Task: estimate the G0W0@r²SCAN, with spin-orbit coupling where it matters, averaged at 300 K, over all directions result for Mg2Cd2Te3Se (space group C2).
Answer: avg. mh* at the G0W0 level 0.706 mₑ

Q: What does G0W0@r²SCAN, with spin-orbit coupling where it matters, averaged at 300 K, over all directions give for CaSc2O4 (space group Pnma)?
A: The avg. mh* at the G0W0 level is 2.23 mₑ.